Computed values

- NbVSi (Pnma): DFT (r2SCAN) colour parameter L* 77, color coordinate a* 2, colour coordinate b* 1, CIELAB chroma C* 2
- Y2RuPt (P4/mmm): DFT (r2SCAN) colour parameter L* 73, color coordinate a* 0.00, colour coordinate b* 2, CIELAB chroma C* 2
- LaAg4Zn8 (I4/mmm): DFT (r2SCAN) colour parameter L* 88, color coordinate a* -5, colour coordinate b* 10, CIELAB chroma C* 11
- tetragonal CaMg8Ag4 (I4/mmm, #139): DFT (r2SCAN) colour parameter L* 90, color coordinate a* 1, colour coordinate b* 6, CIELAB chroma C* 6
- Mg4Ni3Pd (R-3m): DFT (r2SCAN) colour parameter L* 79, color coordinate a* 5, colour coordinate b* 4, CIELAB chroma C* 6
- monoclinic La5Cu2Ga5 (C2/m, #12): DFT (r2SCAN) colour parameter L* 78, color coordinate a* 1, colour coordinate b* 2, CIELAB chroma C* 2
- hexagonal Zr4PN3 (P63/mmc, #194): DFT (r2SCAN) colour parameter L* 88, color coordinate a* -5, colour coordinate b* 15, CIELAB chroma C* 16
- tetragonal ZrNb4Ru5 (P4/mmm, #123): DFT (r2SCAN) colour parameter L* 79, color coordinate a* 0.00, colour coordinate b* -6, CIELAB chroma C* 6
- monoclinic Ti3TaW (C2/m, #12): DFT (r2SCAN) colour parameter L* 77, color coordinate a* 1, colour coordinate b* 4, CIELAB chroma C* 4
- TiRhPtSn (I-4m2): DFT (r2SCAN) colour parameter L* 78, color coordinate a* -3, colour coordinate b* 2, CIELAB chroma C* 3
- tetragonal Ti2RhIn (P4/mmm, #123): DFT (r2SCAN) colour parameter L* 77, color coordinate a* 3, colour coordinate b* 0.00, CIELAB chroma C* 3
- Sr2CaGa2 (R-3m): DFT (r2SCAN) colour parameter L* 76, color coordinate a* 1, colour coordinate b* 3, CIELAB chroma C* 3
- rhombohedral MnFeN2 (R3m, #160): DFT (r2SCAN) colour parameter L* 73, color coordinate a* 3, colour coordinate b* 1, CIELAB chroma C* 4
- monoclinic TaPd2Pt8 (C2/m, #12): DFT (r2SCAN) colour parameter L* 86, color coordinate a* 1, colour coordinate b* 5, CIELAB chroma C* 5
- hexagonal LaNbSi3 (P63/mmc, #194): DFT (r2SCAN) colour parameter L* 76, color coordinate a* 0.00, colour coordinate b* 0.00, CIELAB chroma C* 0.00
- monoclinic Sc2HfNb3N6 (C2/m, #12): DFT (r2SCAN) colour parameter L* 87, color coordinate a* -2, colour coordinate b* 8, CIELAB chroma C* 9
- orthorhombic ordered Zr2.5Ti2.5Ge3 (Amm2, #38): DFT (r2SCAN) colour parameter L* 78, color coordinate a* -2, colour coordinate b* 5, CIELAB chroma C* 5
- LaTaNbRu2 (I-4m2): DFT (r2SCAN) colour parameter L* 77, color coordinate a* 0.00, colour coordinate b* 1, CIELAB chroma C* 1
- monoclinic CaMg11Pd (C2/m, #12): DFT (r2SCAN) colour parameter L* 91, color coordinate a* 0.00, colour coordinate b* 1, CIELAB chroma C* 1
- BaAu3Sn (I4mm): DFT (r2SCAN) colour parameter L* 82, color coordinate a* -2, colour coordinate b* 7, CIELAB chroma C* 7
- cubic Mg8Ir4B (Fd-3m, #227): DFT (r2SCAN) colour parameter L* 82, color coordinate a* -2, colour coordinate b* 3, CIELAB chroma C* 4
- monoclinic Ba2Mg2Ga (C2/c, #15): DFT (r2SCAN) colour parameter L* 79, color coordinate a* 0.00, colour coordinate b* 0.00, CIELAB chroma C* 0.00
- tetragonal La2IrPt3Sn4 (P-4m2, #115): DFT (r2SCAN) colour parameter L* 76, color coordinate a* -4, colour coordinate b* 10, CIELAB chroma C* 11
- tetragonal Ba4Mg3Al (P4/mmm, #123): DFT (r2SCAN) colour parameter L* 79, color coordinate a* -2, colour coordinate b* 2, CIELAB chroma C* 3
- tetragonal LuPb2 (I4/mmm, #139): DFT (r2SCAN) colour parameter L* 88, color coordinate a* -1, colour coordinate b* 5, CIELAB chroma C* 5
- cubic Ta3Ga2N (P4132, #213): DFT (r2SCAN) colour parameter L* 78, color coordinate a* -2, colour coordinate b* 4, CIELAB chroma C* 4
- monoclinic Sc6BiSb5 (C2/m, #12): r2SCAN+rVV10 colour parameter L* 72, color coordinate a* 1, colour coordinate b* -1, CIELAB chroma C* 1
- TaRh2Zn (I4/mmm): DFT (r2SCAN) colour parameter L* 77, color coordinate a* -1, colour coordinate b* -1, CIELAB chroma C* 1
- YbRh2 (Fd-3m): DFT (r2SCAN) colour parameter L* 86, color coordinate a* 0.00, colour coordinate b* 10, CIELAB chroma C* 10
- tetragonal Ag8Se (I4/mmm, #139): DFT (r2SCAN) colour parameter L* 83, color coordinate a* -3, colour coordinate b* 4, CIELAB chroma C* 5
- tetragonal MgPd3Al2 (P4/mmm, #123): DFT (r2SCAN) colour parameter L* 83, color coordinate a* 4, colour coordinate b* 33, CIELAB chroma C* 33
- tetragonal YbNi2Si2 (I4/mmm, #139): DFT (r2SCAN) colour parameter L* 74, colour coordinate b* 14, CIELAB chroma C* 14